In2Se3 (Fddd) was studied in r²SCAN+rVV10, where its conventional cell volume equals 2071 Å³, its number of formula units Z equals 16 and its volume per atom equals 25.89 Å³.
Within r²SCAN+rVV10, Cs3AlGe2O7 (C2/c) is found to have a conventional cell volume of 998.9 Å³ and a number of formula units Z of 4.
Within r2SCAN meta-GGA, Sc2Se (Pnma) is found to have a conventional cell volume of 245.8 Å³ and a number of atoms in the cell of 12.
Within SCAN+rVV10, RbMgP (P4/nmm) is found to have a conventional cell volume of 157.3 Å³, a number of formula units Z of 2 and a volume per atom of 26.21 Å³.